Simulation summary

La₄P₃Cl (space group Cmmm, #65) / r²SCAN+rVV10 / resistivity–mean free path product along the worst axis: 25.6 ×10⁻¹⁶ Ω m²
Sr₂LaCu₃O₆ (space group P4/mmm, #123) / r²SCAN+U / distance between the nearest copper and oxygen atoms: 1.81 Å / distance between the nearest lanthanum and oxygen atoms: 2.51 Å / distance between the nearest strontium and oxygen atoms: 2.74 Å
CuTaNbTe₄ (space group Pm, #6) / r2SCAN / density of states at the Fermi level: 0.43 per eV per atom
MgIn2Ga6 (space group P6/mmm) / r2SCAN / absorption cross section per unit volume of a small sphere in water from 400 to 700 nm: 3.6 μm²/μm³ / absorption cross section per unit volume of a small sphere in water from 700 to 1350 nm: 0.68 μm²/μm³
MnAl2 (space group P4/mmm) / r2SCAN / heat of formation: -0.16 eV/atom
Na₂CuO₂ (space group Immm, #71) / r2SCAN / c-axis hole effective mass: 3.8 m_e / hole effective mass along the a axis: 27 m_e / hole effective mass along [010]: 37 m_e
Sr₃Se₂S (space group P3̄m1, #164), hole transport / r²SCAN + spin-orbit coupling / Seebeck coefficient at room temperature and a carrier concentration of 1e+18 cm⁻³: 488 uV/K / Seebeck coefficient at room temperature and a carrier concentration of 1e+19 cm⁻³: 298 uV/K / Seebeck coefficient at room temperature and a carrier concentration of 1e+20 cm⁻³: 140 uV/K / Seebeck coefficient at room temperature and a carrier concentration of 1e+21 cm⁻³: 34 uV/K
Fm-3m HoAs(100) on P42/nmc HfO2(001) / r²SCAN+rVV10 (remark: this method failed a lab check: work of separation) / separation work: 0.87 J m⁻²
Na₂Cu₂PuSe₄ (space group C2/m, #12) / r2SCAN / average volume per atom: 22.3 Å³ per atom
yttrium oxyorthogermanate (space group Pnma, #62), temperature: 600 K / r2SCAN / lattice thermal conductivity (κl) along [100]: 3.7 W/(m K) / lattice thermal conductivity κl in the b direction: 6.1 W/(m K) / lattice part of the thermal conductivity along c: 3.6 W/(m K)
Fm3̄m MgSe(100) on I4̄2d AgAlTe₂(101) / r²SCAN+rVV10 with HSE06 band edges / valence band offset of the film with respect to the substrate: -0.47 eV / conduction band offset of the film with respect to the substrate: 0.10 eV
Ba₂FeTiO₆ (space group I4/mmm, #139) / HSE06 / theoretical smallest direct gap: 1.90 eV
Ca₃MgAu₄ (space group P4/mmm, #123) / r2SCAN / average volume of calcium atoms by Bader partitioning: 13.5 Å3 / average volume of magnesium atoms by Bader partitioning: 6.4 Å3 / average volume of gold atoms by Bader partitioning: 32.2 Å3
Ta₄CoP (space group P4/mcc, #124) / r2SCAN / one-dimensional r.m.s. amplitude of vibration of tantalum atoms at 298 K: 0.057 Å / one-dimensional r.m.s. amplitude of vibration of cobalt atoms at 298 K: 0.056 Å / one-dimensional r.m.s. amplitude of vibration of phosphorus atoms at 298 K: 0.061 Å
Hf₅Ge₃ (space group P6₃/mcm, #193) / r2SCAN (remark: −2.83 eV and −3.37 eV on other faces) / r²SCAN adsorption energy of F: -3.011 eV
arsenic monosulfide (space group Pbcn, #60), point defect F_S, defect on 8d at 0.13, 0.12, 0.45, under the growth conditions where it forms most easily / r²SCAN+rVV10 with HSE06 band edges / midgap formation energy: 0.90 eV